Simulation summary

MgGaAlO4 (P4122) by DFT (r2SCAN) -> magnesium phonon band centre 370 1/cm, gallium phonon band centre 245 1/cm, aluminum phonon band centre 450 1/cm, oxygen phonon band centre 495 1/cm
K2Zr(NH2)6 (R-3c) by DFT (r2SCAN) -> potassium phonon band centre 93 1/cm, zirconium phonon band centre 197 1/cm, nitrogen phonon band centre 445 1/cm, hydrogen phonon band centre 1627 1/cm
MnSnF6 (R-3) by r²SCAN+U -> manganese phonon band centre 204 1/cm, tin phonon band centre 220 1/cm, fluorine phonon band centre 292 1/cm
Ag2CdGeS4 (Pna21) by DFT (r2SCAN) -> silver phonon band centre 67 1/cm, cadmium phonon band centre 95 1/cm, germanium phonon band centre 206 1/cm, sulfur phonon band centre 252 1/cm
catamarcaite Cu6GeWS8 by DFT (r2SCAN) -> copper phonon band centre 131 1/cm, germanium phonon band centre 202 1/cm, tungsten phonon band centre 167 1/cm, sulfur phonon band centre 281 1/cm
Sr3YFeO6 (R-3c) by r²SCAN+U -> strontium phonon band centre 143 1/cm, yttrium phonon band centre 207 1/cm, iron phonon band centre 247 1/cm, oxygen phonon band centre 360 1/cm
LaNiSn (Pnma) by DFT (r2SCAN) -> lanthanum phonon band centre 101 1/cm, nickel phonon band centre 122 1/cm, tin phonon band centre 123 1/cm
Fe2Se3 (C2/m) by DFT (r2SCAN) -> iron phonon band centre 136 1/cm, selenium phonon band centre 134 1/cm